Computed values

Mg$_2$Cd$_2$Te$_3$Se [#5]; HSE06 hybrid DFT; theoretical minimum direct energy gap 2.32 eV